Formula  Symmetry  Case  Functional  Surface ionisation energy [eV]
monoclinic Ba2Bi2O5  P21/c  (100)-oriented surface  r2SCAN  5.00
AgAlTe2  I-42d  (102) surface, ending in Te over Ag2Al2Te2, from the bulk band edges  HSE06  5.67
rhombohedral MnO8Se2Sr  R-3  (10-14)-oriented surface, outermost layer O, subsurface O and O, from the bulk band edges  HSE06  7.89